Computed values

At the DFT (r2SCAN) level, monoclinic SrP<sub>2</sub>O<sub>6</sub> in P2<sub>1</sub>/c, no. 14 shows an average electron effective mass of 0.53 m_e.
At the r2SCAN+rVV10 level, monoclinic RuIrSe<sub>4</sub> in P2<sub>1</sub>/m, no. 11 shows a magnetization M of 0.00 μ_B/atom.
According to r2SCAN+rVV10 with HSE06 band edges, a vanadium-on-Zn substitution in orthorhombic Ba<sub>2</sub>ZnSb<sub>2</sub> in Ibam, no. 72 (growth conditions most conducive to defect formation) has a formation energy in the +3 charge state with the Fermi level at the valence band maximum of 1.02 eV, a formation energy in the +2 charge state with the Fermi level at the valence band maximum of 0.49 eV, a formation energy in the +1 charge state with the Fermi level at the valence band maximum of 0.36 eV, a formation energy in the 0 charge state with the Fermi level at the valence band maximum of 0.85 eV, a formation energy in the -1 charge state with the Fermi level at the valence band maximum of 1.76 eV and a formation energy in the -2 charge state with the Fermi level at the valence band maximum of 2.97 eV.
At the r2SCAN+rVV10 level, trigonal TaV<sub>2</sub>Se<sub>2</sub>S<sub>4</sub> in P3m1, no. 156 shows a spin polarization of the current of -18 %.
According to r2SCAN + spin-orbit coupling, Mo3Te2Se2S2 in P3m1 (remark: The undoped crystal's own electrons and holes change the coefficient by 10 μV/K or more up to 10²⁰ per cm³ at 300 K, up to 10²¹ at 600 K and up to 10²¹ at 900 K, and the second set's often at heavier doping and lower temperature too. Those values hang on the overlap, and on giving electrons and holes the same relaxation time. r2SCAN can close a real gap. HSE06 gives these bands no gap) has a S<sub>a</sub> (undoped, 300 K) of 23 μV/K, a S<sub>a</sub> (undoped, 600 K) of 10 μV/K and a S<sub>a</sub> (undoped, 900 K) of -1 μV/K.
At the HSE06+D3 level, monoclinic WBS<sub>4</sub> in P2<sub>1</sub>, no. 4 shows a computed E<sub>g</sub> of 2.45 eV.
At the r2SCAN+rVV10 level, Nb3PoCl7 in P63mc shows a Nb 4d orbital occupancy per atom of 3.9, a barycentre of the filled part of the Nb 4d band referenced to the valence band edge E<sub>v</sub> of -2.63 eV, a Po 6p orbital occupancy per atom of 3.9, a barycentre of the filled part of the Po 6p band referenced to the valence band edge E<sub>v</sub> of -1.78 eV, a Cl 3p orbital occupancy per atom of 5.3 and a barycentre of the filled part of the Cl 3p band referenced to the valence band edge E<sub>v</sub> of -4.38 eV.
According to optB88-vdW, monoclinic Ca<sub>5</sub>(BO<sub>3</sub>)<sub>3</sub>F in Cm, no. 8 has an E<sub>form</sub> of -3.27 eV atom⁻¹.